* LaPtZn3 (Cmcm): r2SCAN field gradient Vzz (La) 8.19 ×10²¹ V/m², quadrupole coupling size (La) 40.8 MHz, highest NQR line (La) 8.63 MHz
* Sr2SnN2 (Cmce): r2SCAN field gradient Vzz (Sn) 22.2 ×10²¹ V/m², field gradient's asymmetry (Sn) 0.27
* Ba2MgRe2N6 (R-3m): r2SCAN field gradient Vzz (Ba) 14.2 ×10²¹ V/m², field gradient's asymmetry (Ba) 0.00, quadrupole coupling size (Ba) 81.0 MHz, highest NQR line (Ba) 40.5 MHz, field gradient Vzz (Mg) -0.28 ×10²¹ V/m², field gradient's asymmetry (Mg) 0.00
* GaMo4Se8 (R3m): r2SCAN field gradient Vzz (Ga) 0.60 ×10²¹ V/m², field gradient's asymmetry (Ga) 0.00, quadrupole coupling size (Ga) 2.50 MHz, highest NQR line (Ga) 1.25 MHz
* RbKThCl6 (P-31c): r²SCAN+rVV10 field gradient Vzz (Rb) 2.15 ×10²¹ V/m², field gradient's asymmetry (Rb) 0.00, quadrupole coupling size (Rb) 6.95 MHz, highest NQR line (Rb) 3.48 MHz, field gradient Vzz (K) 0.79 ×10²¹ V/m², field gradient's asymmetry (K) 0.00
* PuB2 (P6/mmm): r2SCAN field gradient Vzz (B) 0.55 ×10²¹ V/m², field gradient's asymmetry (B) 0.34, quadrupole coupling size (B) 0.539 MHz, highest NQR line (B) 0.275 MHz
* CsNH2SO3 (Pnma): r2SCAN field gradient Vzz (S) 3.39 ×10²¹ V/m², field gradient's asymmetry (S) 0.05, quadrupole coupling size (S) 5.68 MHz, highest NQR line (S) 2.84 MHz
* CaLaAgSe3 (Cmcm): r²SCAN+rVV10 field gradient Vzz (Ag) 3.35 ×10²¹ V/m², field gradient's asymmetry (Ag) 0.05, field gradient Vzz (Ca) -1.66 ×10²¹ V/m², field gradient's asymmetry (Ca) 0.33, quadrupole coupling size (Ca) 1.64 MHz, highest NQR line (Ca) 0.347 MHz
* Ca2Pd3Ga9 (C2/c): r2SCAN field gradient Vzz (Ca) 0.41 ×10²¹ V/m², field gradient's asymmetry (Ca) 0.19, quadrupole coupling size (Ca) 0.403 MHz, highest NQR line (Ca) 0.086 MHz
* FeCo5 (C2/m): r2SCAN field gradient Vzz (Fe) -0.69 ×10²¹ V/m², field gradient's asymmetry (Fe) 0.61
* TaS4 (C2/c): r²SCAN+rVV10 field gradient Vzz (Ta) -10.4 ×10²¹ V/m², field gradient's asymmetry (Ta) 0.46, quadrupole coupling size (Ta) 800 MHz, highest NQR line (Ta) 168 MHz
* LiTaSiO5 (P21/c): r2SCAN field gradient Vzz (Li) -0.091 ×10²¹ V/m², field gradient's asymmetry (Li) 0.61, quadrupole coupling size (Li) 0.088 MHz, highest NQR line (Li) 0.046 MHz, field gradient Vzz (Ta) -9.19 ×10²¹ V/m², field gradient's asymmetry (Ta) 0.78